Calculated properties

- AcPd2F8 (Immm): DFT-r2SCAN daylight through a 10 nm film 81 %, width of hyperbolic range 1.93 eV, mean interband ε2 from 800 to 2500 nm 1.3
- ZrMnGe (Pnma): PET-OMat-S (machine-learned potential) volume 16.4 Å³ per atom
- Hf2Pd3Cu2 (C2/m): DFT-r2SCAN interband ε2 (3 eV) 18, interband ε2 (5 eV) 12
- Sc5Ga5Al2 (C2/m): DFT-r2SCAN bulk modulus 84 GPa